First-principles data

1. LaMg3P3 in R-3: r²SCAN energy above hull (E_hull) 38 meV per atom, E_coh per atom 3.82 eV per atom, volumetric mass density 3.02 g/cm^3
2. Ho3GaO6 in Cmc21: r²SCAN (remark: 4f levels left out) energy above hull (E_hull) 0.0 meV per atom, volumetric mass density 8.46 g/cm^3
3. MgCd3S4 in P-43m: r2SCAN+rVV10 energy above hull (E_hull) 17 meV per atom, E_coh per atom 3.26 eV per atom, volumetric mass density 4.17 g/cm^3
4. KLaPuCl6 in P-31c: r2SCAN+U energy above hull (E_hull) 51 meV per atom, volumetric mass density 3.40 g/cm^3